We ran r²SCAN + SOC on electrons in Li3RhH4 [Cmcm] (remark: The undoped crystal's own electrons and holes change the coefficient by 10 μV/K or more up to 10¹⁹ per cm³ at 600 K and up to 10¹⁹ at 900 K, and the second set's often at heavier doping and lower temperature too. Those values hang on the gap, and on giving electrons and holes the same relaxation time. r2SCAN usually makes a gap too narrow. HSE06 gives these bands a gap of 1.00 eV) and found that its maximum power factor divided by relaxation time at 300 K is 16 ×10¹⁰ W/(m K² s), its maximum power factor divided by relaxation time at 600 K is 49 ×10¹⁰ W/(m K² s) and its maximum power factor divided by relaxation time at 900 K is 84 ×10¹⁰ W/(m K² s).
We ran HSE06 + SOC on electrons in CdAl4As4S [R3m] and found that its maximum power factor divided by relaxation time at 300 K is 9.2 ×10¹⁰ W/(m K² s), its maximum power factor divided by relaxation time at 600 K is 25 ×10¹⁰ W/(m K² s) and its maximum power factor divided by relaxation time at 900 K is 41 ×10¹⁰ W/(m K² s).
We ran HSE06 + SOC on electrons in the conduction band of SrAl4Sb2O12 [I4/m, tetragonal] and found that its maximum power factor divided by relaxation time at 300 K is 2.7 ×10¹⁰ W/(m K² s), its maximum power factor divided by relaxation time at 600 K is 7.3 ×10¹⁰ W/(m K² s) and its maximum power factor divided by relaxation time at 900 K is 13 ×10¹⁰ W/(m K² s).
We ran HSE06 + SOC on holes in LaAsO3 [P21/m] and found that its maximum power factor divided by relaxation time at 300 K is 19 ×10¹⁰ W/(m K² s), its maximum power factor divided by relaxation time at 600 K is 39 ×10¹⁰ W/(m K² s) and its maximum power factor divided by relaxation time at 900 K is 53 ×10¹⁰ W/(m K² s).
We ran r²SCAN + SOC on hole carriers in YNb3S6 [P63/mcm, hexagonal] (remark: The undoped crystal's own electrons and holes change the coefficient by 10 μV/K or more up to 10¹⁸ per cm³ at 600 K and up to 10¹⁹ at 900 K, and the second set's often at heavier doping and lower temperature too. Those values hang on the gap, and on giving electrons and holes the same relaxation time. r2SCAN usually makes a gap too narrow. HSE06 gives these bands a gap of 0.85 eV) and found that its maximum power factor divided by relaxation time at 300 K is 4.4 ×10¹⁰ W/(m K² s), its maximum power factor divided by relaxation time at 600 K is 16 ×10¹⁰ W/(m K² s) and its maximum power factor divided by relaxation time at 900 K is 30 ×10¹⁰ W/(m K² s).
When electrons in the conduction band of MgTe [R3m, rhombohedral] is calculated with r²SCAN + SOC, the maximum power factor divided by relaxation time at 300 K is 13 ×10¹⁰ W/(m K² s), the maximum power factor divided by relaxation time at 600 K is 43 ×10¹⁰ W/(m K² s) and the maximum power factor divided by relaxation time at 900 K is 79 ×10¹⁰ W/(m K² s).
When electrons in the conduction band of BiGeTe3 [C2/m, monoclinic] is calculated with HSE06 + SOC, the maximum power factor divided by relaxation time at 300 K is 22 ×10¹⁰ W/(m K² s), the maximum power factor divided by relaxation time at 600 K is 33 ×10¹⁰ W/(m K² s) and the maximum power factor divided by relaxation time at 900 K is 38 ×10¹⁰ W/(m K² s).
When electrons in the conduction band of Zn2SnGeP4 [I-4, tetragonal] is calculated with HSE06 + SOC, the maximum power factor divided by relaxation time at 300 K is 23 ×10¹⁰ W/(m K² s), the maximum power factor divided by relaxation time at 600 K is 73 ×10¹⁰ W/(m K² s) and the maximum power factor divided by relaxation time at 900 K is 120 ×10¹⁰ W/(m K² s).
When hole carriers in Sr2CaAl2As4 [C2/m, monoclinic] is calculated with HSE06 + SOC, the maximum power factor divided by relaxation time at 300 K is 9.1 ×10¹⁰ W/(m K² s), the maximum power factor divided by relaxation time at 600 K is 25 ×10¹⁰ W/(m K² s) and the maximum power factor divided by relaxation time at 900 K is 39 ×10¹⁰ W/(m K² s).
When hole carriers in arsenopyrite-type RhSb2 is calculated with HSE06 + SOC, the peak τ-scaled power factor σS²/τ at 300 K under the constraint abs(S) ≥ 100 μV K⁻¹ is 11 ×10¹⁰ W/(m K² s) and the peak τ-scaled power factor σS²/τ at 600 K under the constraint abs(S) ≥ 100 μV K⁻¹ is 42 ×10¹⁰ W/(m K² s).
We ran r²SCAN + SOC on hole carriers in K2ZnGe2O6 [C2221, orthorhombic] and found that its maximum power factor divided by relaxation time at 300 K is 5.2 ×10¹⁰ W/(m K² s), its maximum power factor divided by relaxation time at 600 K is 6.6 ×10¹⁰ W/(m K² s) and its maximum power factor divided by relaxation time at 900 K is 7.0 ×10¹⁰ W/(m K² s).
We ran HSE06 + SOC on hole carriers in CaMgSi2O6 [C2/c, monoclinic] (remark: The holes are so heavy that they may hop rather than move in bands, which the calculation assumes) and found that its maximum power factor divided by relaxation time at 300 K is 12 ×10¹⁰ W/(m K² s), its maximum power factor divided by relaxation time at 600 K is 14 ×10¹⁰ W/(m K² s) and its maximum power factor divided by relaxation time at 900 K is 15 ×10¹⁰ W/(m K² s).
We ran HSE06 + SOC on electrons in the conduction band of anti-Ruddlesden-Popper Sr4Sb2O [I4/mmm, tetragonal] and found that its maximum power factor divided by relaxation time at 300 K is 2.5 ×10¹⁰ W/(m K² s), its maximum power factor divided by relaxation time at 600 K is 7.7 ×10¹⁰ W/(m K² s) and its maximum power factor divided by relaxation time at 900 K is 18 ×10¹⁰ W/(m K² s).
We ran HSE06 + SOC on hole carriers in Sr6ScGa(BO3)6 [R-3, rhombohedral] (remark: The holes are so heavy that they may hop rather than move in bands, which the calculation assumes) and found that its maximum power factor divided by relaxation time at 300 K is 6.1 ×10¹⁰ W/(m K² s), its maximum power factor divided by relaxation time at 600 K is 6.7 ×10¹⁰ W/(m K² s) and its maximum power factor divided by relaxation time at 900 K is 6.3 ×10¹⁰ W/(m K² s).
We ran r²SCAN + SOC on electrons in La2(CN2)NCl [Cmmm] and found that its maximum power factor divided by relaxation time at 300 K is 6.2 ×10¹⁰ W/(m K² s), its maximum power factor divided by relaxation time at 600 K is 14 ×10¹⁰ W/(m K² s) and its maximum power factor divided by relaxation time at 900 K is 19 ×10¹⁰ W/(m K² s).
When electrons in the conduction band of NbOI2 [C2, monoclinic] is calculated with HSE06 + SOC, the maximum power factor divided by relaxation time at 300 K is 14 ×10¹⁰ W/(m K² s), the maximum power factor divided by relaxation time at 600 K is 28 ×10¹⁰ W/(m K² s) and the maximum power factor divided by relaxation time at 900 K is 42 ×10¹⁰ W/(m K² s).